Computed values

| formula | symmetry | case | functional | remark | result | observed |
|---|---|---|---|---|---|---|
| MnFePt2Ni4 | P-4m2 | 2 + 2 superlattice | SevenNet-0 (machine-learned potential) | - | formation energy from the elements -0.14 eV per atom | - |
| YPd2B2C (yttrium palladium borocarbide) | I4/mmm, no. 139 | - | r2SCAN | - | average Bader charge of Y 1.90 e; average Bader charge of Pd -0.43 e; average Bader charge of B 0.79 e; average Bader charge of C -2.62 e | - |
| ScIrGa2 | Cmcm, no. 63 | +1.5% uniaxial strain along [010] | r2SCAN | - | average volume per atom 16.8 Å³/atom | - |
| AgMgZn2Se4 | I-42m, no. 121 | - | r2SCAN+rVV10 | - | maximum phonon frequency 302 cm^-1; average phonon frequency ⟨ω⟩ 148 cm^-1; Debye temperature θ_D from the average phonon frequency 285 K; widest phononic band gap 49 cm^-1; ZPVE 27.6 meV per atom; constant-volume specific heat capacity at 298 K 0.327 J g⁻¹ K⁻¹ | - |
| Rb2NaMnO4 | P21/m | N substituting for O (site 1 of 3), 1 in 16 | BEEF-vdW | doubtful: it includes the strain energy of another functional's geometry | ΔE_sub 3.55 eV | - |
| SiC (carborundum) | Pnma, no. 62 | - | HSE06 | - | calculated lowest direct bandgap 3.35 eV; volumetric mass density 3.19 g cm⁻³ | SiC (6H, P63mc): density = 3.211 g/cm³ (300 K); SiC (cubic, F-43m): smallest direct gap = 6.0 eV (300 K) |
| TiMoSi6C8 | R3m | at 20 GPa | r2SCAN | - | mean density of states in a window of roughly ±0.4 eV centred on E_F 0.128 states/eV per atom | - |
| InGa2AlP4 | Pmm2 | - | DD-RSH-CAM | - | calculated VBM–CBM gap 2.30 eV | - |
| Cs3Sb2Br9 (caesium antimony bromide) | P-3m1, no. 164 | - | HSE06 | - | optical dielectric constant 4.17; refractive index 2.04; linear birefringence 0.013; normal-incidence reflectivity from ε_∞ 0.117; α_el 62.9 Å³ per formula unit | - |
| Al2Se3 (aluminium selenide) | Imm2, no. 44 | - | r2SCAN+rVV10 | - | nearest-neighbour bond length d(Al–Se) 2.31 Å | - |
| SrCaMnWO6 | F-43m, no. 216 | - | r2SCAN+U | - | average QTAIM atomic volume of Sr 16.4 Å³; average QTAIM atomic volume of Ca 13.4 Å³; average QTAIM atomic volume of Mn 8.7 Å³; average QTAIM atomic volume of W 8.2 Å³; average QTAIM atomic volume of O 13.6 Å³ | - |
| Mg5Al6O14 | P-1, no. 2 | - | r2SCAN | - | G 113 GPa; Young's modulus 282 GPa | - |